Calculated properties

InVF2 (R-3m) | r2SCAN+U+rVV10 | formation energy relative to the convex hull 211 meV per atom | electronic DOS g(EF) 0.16 per eV per atom | band-structure Sommerfeld coefficient γ_band 1.56 mJ/(mol K²) | mass density 4.59 g/cm3
Ba3In3Ga (C2/m) | DFT-r2SCAN | formation energy relative to the convex hull 35 meV per atom | atomisation energy per atom 2.87 eV/atom | electronic DOS g(EF) 0.49 per eV per atom | band-structure Sommerfeld coefficient γ_band 8.12 mJ/(mol K²) | mass density 5.39 g/cm3
LiNbFeSn (F-43m), (110) surface, 6.5-Å-thick slab | PBEsol+DMFT | electronic heat capacity coefficient 29.284 mJ/(mol K²)
YAg (Pm-3m) | PET-OMAD-S (machine-learned potential) | orientation-averaged linear thermal expansion coefficient αL(300 K) 16.30 ppm/K | thermodynamic Grüneisen parameter γth at 300 K 1.875 | CP(T = 300 K) 50.22 J/(mol K) | S_298.15 91.74 J/(mol K)